Simulation summary

geikielite (MgTiO3) (R-3)
functional: r2SCAN
unit cell volume (hexagonal axes, Z = 6): 306.8 Å³
volume per atom: 10.23 Å³

rhombohedral TiV2Si2C5 (R3m)
functional: MACE-MPA-0 (machine-learned potential)
unit cell volume (hexagonal axes, 30 atoms): 345.2 Å³

hexagonal TiC2 (titanium dicarbide) (P6/mmm)
functional: PBE
unit cell volume (3 atoms): 23.82 Å³

B11 TiAu (P4/nmm)
functional: vdW-DF2
unit cell volume: 74.56 Å³
number of atoms in the cell: 4

monoclinic Cu2ZnIn2S5 (Cm)
functional: r2SCAN
unit cell volume: 417.8 Å³
number of formula units Z: 2
volume per atom: 20.89 Å³

monoclinic Li2ThSnS4 (P2/m)
functional: r2SCAN
unit cell volume (8 atoms): 178.3 Å³
volume per atom: 22.29 Å³

cubic ZrTi3Re4 (Im-3m)
functional: PBEsol
unit cell volume: 245.9 Å³
number of atoms in the cell: 16

Au3Ag7 (C2/m)
functional: r2SCAN
unit cell volume: 347.5 Å³
number of atoms in the cell: 20

Ag2GaAlO4 (P-6m2)
functional: PET-OMat-S (machine-learned potential)
unit cell volume: 190.7 Å³
number of formula units Z: 2

orthorhombic Ni2SiGe (Pmc2_1)
functional: PBE
unit cell volume: 103.9 Å³
number of formula units Z: 2

tetragonal In2Te5 (diindium pentatelluride) (I4/m)
functional: SCAN
unit cell volume (Z = 2): 496.9 Å³

HgS (R3m)
functional: r2SCAN
unit cell volume (hexagonal axes, 30 atoms): 781.8 Å³

tetragonal SrCaTe4 (P4/nbm)
functional: vdW-DF3-opt1
unit cell volume: 383.4 Å³
number of formula units Z: 2
volume per atom: 31.95 Å³

tetragonal AcCuOTe (P4/nmm)
functional: r2SCAN+D3(BJ)-ATM
unit cell volume: 172.2 Å³
number of formula units Z: 2

hexagonal Ta2SiB (P6_3/mmc)
functional: PET-OMat-S (machine-learned potential)
unit cell volume: 115.1 Å³
number of atoms in the cell: 8

orthorhombic WSi3O8 (Cmmm)
functional: PBE+U
unit cell volume (24 atoms): 214.7 Å³

Lu2Mg (P63/mmc)
functional: SG4
unit cell volume (6 atoms): 159.0 Å³
volume per atom: 26.49 Å³

orthorhombic Cu6S5Se (C222)
functional: PET-OMat-S (machine-learned potential)
unit cell volume (24 atoms): 434.1 Å³
volume per atom: 18.09 Å³

orthorhombic TaSbO4 (Pnna)
functional: HSE06+D3
unit cell volume (Z = 4): 318.2 Å³
volume per atom: 13.26 Å³

Mn2VCr3W2O16 (Imm2)
functional: PBEsol
remark: not the ground state
unit cell volume: 480.9 Å³
number of formula units Z: 2

tetragonal VTi2W3 (P4/mmm)
functional: r2SCAN+SOC
unit cell volume: 92.36 Å³
number of atoms in the cell: 6

Cu4AuZn4 (I4/mmm)
functional: r2SCAN
unit cell volume: 236.5 Å³
number of atoms in the cell: 18

Ba12H5F19 (P-42m)
functional: HSE06
unit cell volume (36 atoms): 723.6 Å³
volume per atom: 20.10 Å³

orthorhombic AgCuO2 (Pmmm)
functional: rMS-RPBEl
unit cell volume (4 atoms): 53.06 Å³
volume per atom: 13.27 Å³

Na3Ge3SbSi2O14 (P321)
functional: r2SCAN
unit cell volume (23 atoms): 282.4 Å³

monoclinic Cr2P2O7 (chromium(II) pyrophosphate) (C2/m)
functional: PBEsol
remark: not the ground state
unit cell volume (Z = 2): 259.2 Å³

Sn3Si (P3m1)
functional: PBE
unit cell volume (12 atoms): 385.0 Å³

monoclinic Rb12AlGe4NbS18 (Cm)
functional: r2SCAN+rVV10
unit cell volume: 2181 Å³
number of formula units Z: 2

HfNbV2C4 (P2/m)
functional: PBEsol
unit cell volume (Z = 1): 81.19 Å³

rock-salt rubidium chloride (Fm-3m)
functional: PBEsol
unit cell volume (8 atoms): 280.2 Å³
volume per atom: 35.03 Å³

Y3ScO6 (R-3)
functional: PBEsol
unit cell volume (hexagonal axes, Z = 6): 832.5 Å³

orthorhombic CdB4Ge (Pmmm)
functional: PBE
unit cell volume: 65.52 Å³
number of atoms in the cell: 6
volume per atom: 10.92 Å³